Calculated properties

At the GGA-PBEsol level, Al3N2As (Cmc21) ((001) in-plane biaxial strain of +2.25%) shows an orientationally averaged effective hole mass (harmonic average) of 0.980 m₀, an E(ε) − E(0) of 12.07 meV per atom and a mean in-plane normal stress in the tension-positive convention of 6.198 GPa.
According to LDA, LaTaN2O (P3221) has an orientationally averaged effective hole mass (harmonic average) of 1.121 m₀.
According to LDA, InAlBP3 (P3m1) (remark: doubtful: the gap is so narrow that the bands may be inverted) has an orientationally averaged effective hole mass (harmonic average) of 0.249 m₀.
According to r²SCAN, BaCaZr2O6 (Amm2) (remark: doubtful) has an orientationally averaged effective hole mass (harmonic average) of 1.790 m₀.
At the GGA-PBEsol level, MgBeZn4S6 (Cm) (+1% uniaxial strain parallel to [100]) shows an orientationally averaged effective hole mass (harmonic average) of 0.572 m₀, an E(ε) − E(0) of 0.469 meV per atom and a uniaxial stress σ (positive in tension) of 0.886 GPa.
According to AM05, TiSi5C6 (P3m1) has an orientationally averaged effective hole mass (harmonic average) of 0.784 m₀.
According to HSE, CsCaLaI6 (P312) (remark: doubtful) has an orientationally averaged effective hole mass (harmonic average) of 3.134 m₀.
According to r²SCAN, TeSeO4 (Ima2) (-1.5% biaxial strain in the (100) plane) has an orientationally averaged effective hole mass (harmonic average) of 1.482 m₀, an E(ε) − E(0) of 2.129 meV per atom and a mean in-plane normal stress in the tension-positive convention of -1.175 GPa.